| Crystal | Method | Spin-spiral stabilisation energy relative to the most stable collinear order (generalised Bloch theorem) [meV per magnetic atom] | Spin-spiral wavelength λ (generalised Bloch theorem) [Å] |
|---|---|---|---|
| tetragonal Pt2MnGa | LDA, by the generalised Bloch theorem | 2.4 | 40 |